Simulation summary

Sc3Pd2Ge4 [C2/m] / r2SCAN / distance to the convex hull 53 meV per atom / cohesive energy (E_coh) 4.79 eV atom⁻¹ / electronic density of states at the Fermi level N(EF) 0.33 per eV per atom / bare electronic specific heat coefficient γ 6.93 mJ/(mol K²) / mass per unit volume 6.58 g cm⁻³
LaMnNiSi2 [I-4m2] / r2SCAN / distance to the convex hull 12 meV per atom / cohesive energy (E_coh) 4.92 eV atom⁻¹ / electronic density of states at the Fermi level N(EF) 0.37 per eV per atom / bare electronic specific heat coefficient γ 4.35 mJ/(mol K²) / mass per unit volume 5.92 g cm⁻³
Hg2MgY [Fm-3m, No. 225] / r2SCAN / distance to the convex hull 0.0 meV per atom / cohesive energy (E_coh) 2.21 eV atom⁻¹ / electronic density of states at the Fermi level N(EF) 0.29 per eV per atom / bare electronic specific heat coefficient γ 2.76 mJ/(mol K²) / mass per unit volume 9.43 g cm⁻³ / formation energy with SOC -0.582 eV atom⁻¹
AuPdMg [Cm, No. 8] / r2SCAN / distance to the convex hull 13 meV per atom / cohesive energy (E_coh) 3.66 eV atom⁻¹ / electronic density of states at the Fermi level N(EF) 0.23 per eV per atom / bare electronic specific heat coefficient γ 1.65 mJ/(mol K²) / mass per unit volume 11.15 g cm⁻³ / formation energy with SOC -0.589 eV atom⁻¹
V2AgCl8 [C2/m, No. 12] / r²SCAN+U+rVV10 / distance to the convex hull 108 meV per atom / electronic density of states at the Fermi level N(EF) 0.32 per eV per atom / bare electronic specific heat coefficient γ 8.4 mJ/(mol K²) / mass per unit volume 2.77 g cm⁻³
Ti6IrGa [Pm-3] / r2SCAN / distance to the convex hull 9 meV per atom / cohesive energy (E_coh) 5.23 eV atom⁻¹ / electronic density of states at the Fermi level N(EF) 0.65 per eV per atom / bare electronic specific heat coefficient γ 12.16 mJ/(mol K²) / mass per unit volume 7.14 g cm⁻³ / formation energy with SOC -0.475 eV atom⁻¹
Y8Sb3Te4S [R-3m, No. 166] / r²SCAN+rVV10 / distance to the convex hull 36 meV per atom / cohesive energy (E_coh) 5.12 eV atom⁻¹ / electronic density of states at the Fermi level N(EF) 0.36 per eV per atom / bare electronic specific heat coefficient γ 13.8 mJ/(mol K²) / mass per unit volume 5.95 g cm⁻³ / formation energy with SOC -1.601 eV atom⁻¹
LaCo2GeB [I4mm] / r2SCAN / distance to the convex hull 81 meV per atom / cohesive energy (E_coh) 5.11 eV atom⁻¹ / electronic density of states at the Fermi level N(EF) 0.53 per eV per atom / bare electronic specific heat coefficient γ 6.20 mJ/(mol K²) / mass per unit volume 7.40 g cm⁻³
Sc4Rh2Pd [R-3m] / r2SCAN / distance to the convex hull 36 meV per atom / cohesive energy (E_coh) 5.30 eV atom⁻¹ / electronic density of states at the Fermi level N(EF) 0.51 per eV per atom / bare electronic specific heat coefficient γ 8.47 mJ/(mol K²) / mass per unit volume 6.19 g cm⁻³
Sc3Cu2In3 [P-62m] / r2SCAN / distance to the convex hull 22 meV per atom / cohesive energy (E_coh) 3.82 eV atom⁻¹ / electronic density of states at the Fermi level N(EF) 0.51 per eV per atom / bare electronic specific heat coefficient γ 9.60 mJ/(mol K²) / mass per unit volume 6.39 g cm⁻³
Lu3Pt4 [R-3] / r2SCAN / distance to the convex hull 0.0 meV per atom / cohesive energy (E_coh) 6.43 eV atom⁻¹ / electronic density of states at the Fermi level N(EF) 0.33 per eV per atom / bare electronic specific heat coefficient γ 5.39 mJ/(mol K²) / mass per unit volume 16.04 g cm⁻³ / formation energy with SOC -1.281 eV atom⁻¹
Ga3NiMg3 [C2/m, No. 12] / r2SCAN / distance to the convex hull 33 meV per atom / cohesive energy (E_coh) 2.84 eV atom⁻¹ / electronic density of states at the Fermi level N(EF) 0.33 per eV per atom / bare electronic specific heat coefficient γ 5.46 mJ/(mol K²) / mass per unit volume 4.53 g cm⁻³
Pt2Mn [Cmcm, No. 63] / r2SCAN / distance to the convex hull 34 meV per atom / cohesive energy (E_coh) 5.43 eV atom⁻¹ / electronic density of states at the Fermi level N(EF) 0.62 per eV per atom / bare electronic specific heat coefficient γ 4.38 mJ/(mol K²) / mass per unit volume 16.46 g cm⁻³ / formation energy with SOC -0.542 eV atom⁻¹
Cu2YCaSi2 [P-3m1, No. 164] / r2SCAN / distance to the convex hull 0.0 meV per atom / cohesive energy (E_coh) 4.48 eV atom⁻¹ / electronic density of states at the Fermi level N(EF) 0.25 per eV per atom / bare electronic specific heat coefficient γ 3.60 mJ/(mol K²) / mass per unit volume 4.46 g cm⁻³
In2Te3 [C2/m, No. 12] / r²SCAN+rVV10 / distance to the convex hull 76 meV per atom / cohesive energy (E_coh) 2.90 eV atom⁻¹ / electronic density of states at the Fermi level N(EF) 0.14 per eV per atom / bare electronic specific heat coefficient γ 1.65 mJ/(mol K²) / mass per unit volume 6.26 g cm⁻³ / formation energy with SOC -0.344 eV atom⁻¹; vs experiment: In2Te3 (F-43m): cohesive energy = 2.72 eV per atom (heats of formation), formation enthalpy = -47 kcal/mol (298 K); In2Te3 (cubic, F-43m): density = 5.75 g/cm³ (298 K)
Y2LaP [R-3m, No. 166] / r²SCAN+rVV10 / distance to the convex hull 110 meV per atom / cohesive energy (E_coh) 4.95 eV atom⁻¹ / electronic density of states at the Fermi level N(EF) 1.13 per eV per atom / bare electronic specific heat coefficient γ 10.68 mJ/(mol K²) / mass per unit volume 4.67 g cm⁻³